Computed values

Within HISS, Sn2Se (space group P6_3/mmc) is found to have a volume of the unit cell (6 atoms) of 156.6 Å³ and a volume per atom of 26.11 Å³.
Within mBEEF, L12 Pt3Sn (space group Pm-3m) is found to have a volume of the unit cell (4 atoms) of 62.82 Å³.
Within r²SCAN+rVV10, KMo3Si6N12 (space group P-62m) is found to have a volume of the unit cell of 271.0 Å³, a number of atoms in the cell of 22 and a volume per atom of 12.32 Å³.
Within r²SCAN, La27Pt17Sn (space group P1) is found to have a volume of the unit cell of 1275 Å³ and a number of atoms in the cell of 45.
PaUO5 (space group Pmma) was studied in r²SCAN, where its volume of the unit cell equals 225.3 Å³, its number of formula units Z equals 2 and its volume per atom equals 16.09 Å³.
Within PBE+D3(BJ), WMoS4 (space group P-6m2) is found to have a volume of the unit cell of 104.0 Å³ and a number of formula units Z of 1.
MoSeBr (space group F-43m) was studied in r²SCAN+rVV10, where its volume of the unit cell (48 atoms) equals 1051 Å³ and its volume per atom equals 21.89 Å³.
Within HSE, Mn2Ge3O8 (space group R-3m) is found to have a volume of the unit cell (hexagonal axes, 39 atoms) of 418.1 Å³.
Rb2PdS2 (space group Cmc2_1) was studied in vdW-DF-C09, where its volume of the unit cell (Z = 4) equals 523.3 Å³ and its volume per atom equals 26.17 Å³.
BaMg2Ag (space group Cmcm) was studied in GGA-PBE, where its volume of the unit cell (Z = 4) equals 473.0 Å³.
KIr3Ga2 (space group P6/mmm) was studied in r²SCAN, where its volume of the unit cell (Z = 1) equals 105.9 Å³.
Within optB88-vdW, CaPdCu (space group Imma) is found to have a volume of the unit cell (12 atoms) of 218.0 Å³.